Calculated properties

Compound & Space group & Functional & Remark & Result \\
\hline
tetragonal TiZrAg & I4mm & r2SCAN & - & unit cell volume 114.9 Å³; number of atoms in the cell 6; volume per atom 19.15 Å³ \\
orthorhombic FeCoPtNi & Pmmm & PBE & - & volume of the unit cell (Z = 1) 49.81 Å³ \\
tetragonal Ba$_2$SrCa$_7$Mg$_2$ & I4mm & HSEsol+SOC & - & unit cell volume 1032 Å³; number of atoms in the cell 24; volume per atom 43.00 Å³ \\
Ta2NiPdAl2 & C2/m & EAM (force field) & doubtful: it relaxed to a cell whose proportions differ from the given one's by over 8% & unit cell volume 191.2 Å³; number of atoms in the cell 12; volume per atom 15.93 Å³ \\
tetragonal Sr$_4$CoAu & P4/mmm & r2SCAN & - & unit-cell volume (6 atoms) 226.3 Å³ \\
orthorhombic PtTaTe$_5$ & Cmcm & r2SCAN+rVV10 & - & unit-cell volume 790.2 Å³; number of atoms in the cell 28 \\
Ba2Sr4Te5S & P-1 & HSE12s & - & volume of the conventional unit cell (12 atoms) 454.0 Å³ \\
tetragonal YC2 & I4/mmm & PET-OMat-S (machine-learned potential) & - & cell volume 83.76 Å³; number of atoms in the cell 6 \\
CsLiPt & P63/mmc & PBE & - & conventional cell volume 177.6 Å³; number of atoms in the cell 6; volume per atom 29.60 Å³ \\
monoclinic Cd$_2$Si$_2$P$_3$As & C2 & LDA & - & unit-cell volume 338.8 Å³; number of atoms in the cell 16 \\
monoclinic HfSc$_5$Ru$_8$In$_2$ & P2/m & MACE-MPA-0 (machine-learned potential) & - & volume of the conventional unit cell 267.5 Å³; number of formula units Z 1 \\
tetragonal Zr$_4$CP$_4$ & I4/mmm & MACE-MPA-0 (machine-learned potential) & - & volume of the unit cell 439.2 Å³; number of atoms in the cell 18; volume per atom 24.40 Å³ \\
rhombohedral IrCu$_5$ & R$\bar{3}$m & MACE-MPA-0 (machine-learned potential) & - & unit-cell volume (hexagonal axes, 18 atoms) 244.4 Å³; volume per atom 13.58 Å³ \\
rhombohedral Cu$_2$Cr$_3$TiSe$_8$ & R$\bar{3}$m & r2SCAN & - & unit cell volume (hexagonal axes) 850.1 Å³; number of formula units Z 3 \\
TaSi2 & Fddd & PBEsol & - & cell volume 346.2 Å³; number of atoms in the cell 24 \\
monoclinic Sr$_2$Pd$_2$Bi$_3$ & C2/m & r2SCAN & - & cell volume V (14 atoms) 388.6 Å³ \\
La3Pd2Pt2Ga4 & Immm & HSE06 & - & unit-cell volume 470.4 Å³; number of atoms in the cell 22 \\
tetragonal Hf$_3$V$_3$C$_5$N & P4/mmm & MACE-MPA-0 (machine-learned potential) & - & volume of the conventional unit cell (Z = 1) 130.5 Å³; volume per atom 10.87 Å³ \\
trigonal AgAsSe & P$\bar{3}$m1 & r2SCAN+D3(BJ) & - & cell volume (Z = 2) 151.6 Å³ \\
orthorhombic MgHg$_2$Se$_2$Te & Imm2 & N12 & - & unit cell volume 363.7 Å³; number of atoms in the cell 12; volume per atom 30.31 Å³ \\
monoclinic ScAl$_3$O$_6$ & Cm & PBEsol & - & cell volume (20 atoms) 201.1 Å³ \\
monoclinic La$_2$Au$_5$Sn$_3$ & C2/c & r2SCAN & - & volume of the unit cell 954.8 Å³; number of formula units Z 4 \\
rhombohedral Pb$_3$CdSnS$_5$ & R3m & r2SCAN & - & cell volume V (hexagonal axes) 746.6 Å³; number of atoms in the cell 30 \\
rhombohedral HfTiMn$_3$Al & R3m & r2SCAN & - & volume of the conventional unit cell (hexagonal axes, 18 atoms) 279.0 Å³; volume per atom 15.50 Å³ \\